1. Al9Ir2 [P2_1/c]: r2SCAN Cv(50 K) 45 J/(mol K), Cv(100 K) 129 J/(mol K), Cv(200 K) 214 J/(mol K), Cv(298 K) 244 J/(mol K), Cv(600 K) 266 J/(mol K), Cv(1000 K) 272 J/(mol K)